Within r²SCAN, CrRu3P2 in Pmc21, orthorhombic is found to have a nearest neighbours (Ru–P) of 2.25 Å and a nearest neighbours (Cr–P) of 2.47 Å.
Within r²SCAN, La4Co3In16 in P4/mmm is found to have a nearest neighbours (Co–In) of 2.57 Å, a nearest neighbours (In–In) of 2.84 Å and a nearest neighbours (La–In) of 3.31 Å.
Within r²SCAN, LaMnNi4 in Cmmm is found to have a nearest neighbours (Ni–Ni) of 2.46 Å, a nearest neighbours (Mn–Ni) of 2.51 Å and a nearest neighbours (La–Ni) of 2.80 Å.
HfTa2Ir9 in P4/mmm, tetragonal was studied in r²SCAN, where its nearest neighbours (Ta–Ir) equals 2.72 Å, its nearest neighbours (Ir–Ir) equals 2.74 Å and its nearest neighbours (Hf–Ir) equals 2.77 Å.
Within r2SCAN+rVV10, β-AgIO3 is found to have a nearest neighbours (I–O) of 1.82 Å and a nearest neighbours (Ag–O) of 2.31 Å.
YbCo4P12 in Im-3 was studied in r²SCAN, where its nearest neighbours (Co–P) equals 2.24 Å and its nearest neighbours (Yb–P) equals 2.96 Å.
Within r²SCAN, PuAl3 in Pm-3m is found to have a nearest neighbours (Pu–Al) of 3.01 Å.
Within r2SCAN+U, CoPd3O6 in Cmmm, orthorhombic is found to have a nearest neighbours (Pd–O) of 1.95 Å and a nearest neighbours (Co–O) of 2.15 Å.